optB88-vdW+U predicts that tetragonal EuFeCoP2 in I-4m2, tetragonal has a conventional cell volume of 161.4 Å³ and a number of formula units Z of 2.

DFT-LDA predicts that orthorhombic InGaSSe in Pmn2_1, orthorhombic has a volume of the unit cell of 175.4 Å³, a number of formula units Z of 2 and a volume per atom of 21.92 Å³.